Simulation summary

With hybrid DFT (HSE06), we obtain for NaAs (space group P21/c) a theoretical band gap of 1.19 eV.
With r2SCAN+rVV10, we obtain for C₉H₅FN₂O₃ (space group P2₁/c, no. 14) a mean Bader charge (C) of 0.24 e, a mean Bader charge (H) of 0.11 e, a mean Bader charge (O) of -0.59 e, a mean Bader charge (N) of -0.12 e and a mean Bader charge (F) of -0.69 e.
With DFT (r2SCAN), we obtain for Sc₂TaNbO₈ (space group P2, no. 3) (remark: without LO-TO splitting) a top optical phonon of 827 cm⁻¹.
With r2SCAN+rVV10 shifted to the HSE06 gap, we obtain for C₄H₂F₂N₂O₃ (space group P2₁2₁2₁, no. 19) an onset of direct absorption at 1 per μm of 5.05 eV, a theoretical onset above band gap of 0.03 eV, an onset of direct absorption at 10 per μm of 5.91 eV, a direct absorption at 589 nm of 0.00 per μm and an efficiency of an ideal solar cell 0.5 μm thick by direct absorption of 0.0 %.